Task: estimate the r²SCAN result for CsFH3O4P [Pbca, #61].
Answer: effective hole mass parallel to b 25 m_0 and effective hole mass parallel to a 44 m_0

Task: estimate the r²SCAN+rVV10 result for Ni2RhSe6 [C2/m, #12].
Answer: elastic modulus c44 52.6 GPa, elastic modulus c55 39.8 GPa, elastic modulus c66 18.8 GPa, elastic modulus c15 19.6 GPa, elastic modulus c25 9.6 GPa and elastic modulus c35 32.3 GPa

Task: estimate the r²SCAN result for BMg3N3 [P4/mmm, #123] (+3% biaxial (001) strain at constant perpendicular cell length).
Answer: mean nearest-neighbour (NN) spacing 1.760 Å, d_min(Mg–first shell) 2.013 Å and distance from Mg to its farthest first-shell neighbor 2.311 Å

Q: What does r²SCAN give for Na3Pu3RhS8 [R-3m, #166]?
A: The barycentre of the filled part of the S 3p band referenced to the Fermi energy is -3.09 eV.